[RPBE] V6NiSi (100) in Pm-3: adsorption energy of atomic hydrogen at the GGA-RPBE level = -0.77 eV, adsorption energy of atomic sulfur at the GGA-RPBE level = -2.973 eV, difference in energy of adsorption (H minus S) at the GGA-RPBE level = 2.20 eV
[RPBE] TaNi2Te2 (001) in Pnma: adsorption energy of atomic hydrogen at the GGA-RPBE level = 0.36 eV, adsorption energy of atomic sulfur at the GGA-RPBE level = 1.65 eV, difference in energy of adsorption (H minus S) at the GGA-RPBE level = -1.29 eV
[RPBE] TaMo8 (631) in I4/mmm, slab: large: adsorption energy of atomic hydrogen at the GGA-RPBE level = -0.82 eV
[RPBE] Zr5Si2Te2 (100) in Cmce: adsorption energy of atomic hydrogen at the GGA-RPBE level = -0.36 eV
[RPBE] Ta2NbC2 (0001) in R-3m, slab: large: adsorption energy of atomic hydrogen at the GGA-RPBE level = -0.91 eV